First-principles data

formula	space group	system	experiment	theory	remark	result
Cu₂Mg₃Ca₄	C2/m	-	-	r²SCAN	-	width of hyperbolic range 0.00 eV; mean interband ε2 from 800 to 2500 nm 33
NiCsCl₃ (11-20) surface	P6₃/mmc	terminated by a half-occupied layer of CsNiCl over Cl, from the bulk band edges	-	HSE06	-	surface ionization energy 6.68 eV
Pb₇Si₂C₃	P3m1	-	-	LAK	-	density of states within about 0.4 eV of the Fermi level 0.406 states/eV per atom
Hg₅Se	C2/m	-	-	r2SCAN+rVV10	-	density 11.90 g/cm³; cohesive energy 1.09 eV/atom; states at Fermi level 0.28 per eV per atom
C14H12O5S	P-1	-	-	r2SCAN+rVV10	-	bulk over shear modulus 2.80; longitudinal sound speed 3.27 km/s; transverse sound speed 1.61 km/s; mean sound speed 1.81 km/s; Debye temperature 251 K; minimum lattice thermal conductivity 0.79 W/(m K)
ZnMg₂La	Cmcm	-	-	r²SCAN	-	absorption of a small sphere in water (400 to 700 nm) 20 μm²/μm³; absorption of a small sphere in water (700 to 1350 nm) 3.6 μm²/μm³
MgSc2CSn	P4/mmm	-	-	SevenNet-0 (machine-learned potential)	-	shear modulus (Hill average) 42.81 GPa; Young's modulus (Hill average) 111.8 GPa; elastic constant C11 176.9 GPa; elastic constant C12 53.43 GPa; elastic constant C13 63.87 GPa; elastic constant C33 150.4 GPa
VO	Pmmn	-	-	HSE06	-	computed band gap 3.23 eV
cubic BAs	F-43m	-	density 5.22 g/cm³ (zincblende, 300 K)	r²SCAN	-	density 5.20 g/cm³; energy above competing phases 19 meV/atom; cohesive energy 4.63 eV/atom
I-42d ZnSnSb2(100) on P-4m2 CdZnTe2(001) [zincblende (100)], fit 3	-	-	-	HSE06	not checked against measurements	valence offset (film less substrate) 0.57 eV; conduction offset (film less substrate) -0.60 eV
CaCdHf2O6	R-3	-	-	HSE06	-	computed least direct gap 5.37 eV
Zn2FeTi2Sb(PO4)6	P1	-	-	r2SCAN+U	-	volume 12.3 Å³/atom